Compound & Space group & Functional & Plasma energy of the free electrons [eV] \\
\hline
monoclinic Cu2MnTe3 & P2_1/m & r²SCAN, from the optical spectrum & 2.73 \\